Simulation summary

With isotropic Eliashberg theory in PBEsol, we obtain for Re2Al3Ge in P4mm an isotropic Migdal–Eliashberg critical temperature of 9.6 K.
With isotropic Eliashberg theory in PBEsol, we obtain for tetragonal Li$_{2}$AgGe$_{2}$ in I4$_{1}$/amd, No. 141 an isotropic Migdal–Eliashberg critical temperature of 0.0 K.
Calculations on hexagonal CaRh$_{6}$SiP$_{3}$ in P-6m2, No. 187 with isotropic Eliashberg theory in PBEsol yield an isotropic Migdal–Eliashberg critical temperature of 0.1 K.
With isotropic Eliashberg theory in PBEsol, we obtain for SrPtH3 in I4/mcm an isotropic Migdal–Eliashberg critical temperature of 0.9 K.
With isotropic Eliashberg theory in PBEsol, we obtain for monoclinic Ca$_{2}$C in C2/m, No. 12 an isotropic Migdal–Eliashberg critical temperature of 0.0 K.
With isotropic Eliashberg theory in PBEsol, we obtain for L12 ThRh$_{3}$ an isotropic Migdal–Eliashberg critical temperature of 0.0 K.
With isotropic Eliashberg theory in PBEsol, we obtain for Zr2TcAg in Fm-3m an isotropic Migdal–Eliashberg critical temperature of 1.0 K.
With isotropic Eliashberg theory in PBEsol, we obtain for cubic Nb$_{2}$ReTc in Fm-3m, No. 225 an isotropic Migdal–Eliashberg critical temperature of 0.0 K.